CuCl [P4/nmm] by PBE+U -> conventional cell volume 93.21 Å³, number of atoms in the cell 4
Ba2YAgO4 [P4/mmm] by SevenNet-0 (machine-learned potential) -> conventional cell volume (Z = 1) 168.0 Å³
BaSrTi2O6 [I4mm] by PET-OMat-S (machine-learned potential) -> volume of the conventional unit cell 258.7 Å³, number of atoms in the cell 20, volume per atom 12.94 Å³
Sr₈RuPt₃ [Pm3̄m] by TM -> unit-cell volume (Z = 1) 390.5 Å³
MnCd₂ [P4/mmm] by PET-OMat-S (machine-learned potential) (remark: not the ground state) -> cell volume V (3 atoms) 67.15 Å³
Y3AgZn2 [P4/mmm] by OFR2 -> cell volume (6 atoms) 134.1 Å³
LiNaGeF₆ [P312] by PET-MAD-S 1.6 (machine-learned potential) -> cell volume 106.3 Å³, number of formula units Z 1
CaLaAgTe₃ [P2₁/m] by r2SCAN meta-GGA -> conventional cell volume (Z = 2) 382.1 Å³, volume per atom 31.84 Å³
RuIr₃ [Pm3̄m] by DFT-LDA -> unit cell volume (4 atoms) 55.01 Å³
Mo₂S₃Se [Pmc2₁] by GFN1-xTB (tight binding) (remark: doubtful: it relaxed to a cell whose proportions differ from the given one's by over 8%) -> unit cell volume 221.2 Å³, number of formula units Z 2, volume per atom 18.44 Å³
TaBe4C3 [P63/mmc] by r2SCAN meta-GGA -> conventional cell volume 125.8 Å³, number of formula units Z 2, volume per atom 7.860 Å³
La₄ON₃ [Pm3̄m] by r2SCAN meta-GGA -> cell volume 145.5 Å³, number of atoms in the cell 8, volume per atom 18.19 Å³
Ni3Ag3Ga2 [Pmmm] by r2SCAN meta-GGA -> unit-cell volume (Z = 1) 110.4 Å³, volume per atom 13.80 Å³
Mo₂WRuCN [C2] by SOGGA -> conventional cell volume (12 atoms) 140.5 Å³, volume per atom 11.71 Å³
LuPd₂Pb [Pnma] by r2SCAN meta-GGA -> volume of the unit cell 332.3 Å³, number of atoms in the cell 16
Mg₂LaTaN₄ [I4̄m2] by DFT (PBEsol) -> volume of the conventional unit cell (16 atoms) 202.6 Å³, volume per atom 12.66 Å³
Mg₇Sn [P6̄m2] by r2SCAN meta-GGA -> volume of the unit cell 180.7 Å³, number of atoms in the cell 8, volume per atom 22.58 Å³
MgGe₃O₄ [I4mm] by rev-vdW-DF2 -> unit cell volume (16 atoms) 232.3 Å³
BaScLiTe3 [P21/m] by r2SCAN meta-GGA -> cell volume V (Z = 2) 382.0 Å³, volume per atom 31.84 Å³
CuTi8Sn7F48 [I4/mmm] by PBE0 -> cell volume V (128 atoms) 2424 Å³, volume per atom 18.94 Å³
RaS₂ [C2/c] by AM05 -> cell volume 374.1 Å³, number of atoms in the cell 12
HfMn3Fe3Ge6 [P2] by DFT (PBEsol) -> unit-cell volume (Z = 1) 171.9 Å³
CsCrMo2O8 [P-3m1] by r2SCAN+U -> unit-cell volume 224.2 Å³, number of atoms in the cell 12
ordered Ti₀.₂₅Zr₀.₇₅S₁.₅Se₀.₅ [R3̄m] by PET-OMAD-S (machine-learned potential) -> conventional cell volume (hexagonal axes) 796.1 Å³, number of atoms in the cell 36, volume per atom 22.11 Å³